Computed values

compound, symmetry, method, result
V-W-Mo compound V₃WMo₈, "Immm, orthorhombic", r²SCAN, interband contribution to ε_2 at 0.5 eV 29; interband contribution to ε_2 at 0.75 eV 28; interband contribution to ε_2 at 1 eV 41; interband contribution to ε_2 at 1.25 eV 39; interband contribution to ε_2 at 1.5 eV 33; interband contribution to ε_2 at 2 eV 26
Sc3ZnAl3Ge2, P-62m, r²SCAN, interband contribution to ε_2 at 3 eV 17; interband contribution to ε_2 at 5 eV 9.4